Computed values

* FeNa₅O₄ (space group Pbca, no. 61): r2SCAN+U shifted to the HSE06 gap refractive index along the a axis at 589 nm 1.74, refractive index at 589 nm for light polarized along b 1.72, refractive index n_c at 589 nm 1.75
* Bi₄Ni₄Zr₃ (space group I4̄2m, no. 121): r2SCAN shifted to the HSE06 gap refractive index perpendicular to the c axis at 589 nm 5.90, refractive index n_c at 589 nm 4.83